DFT results

[DFT (r2SCAN)] VH2BO5 (P1): magnetization M = 0.00 μB/atom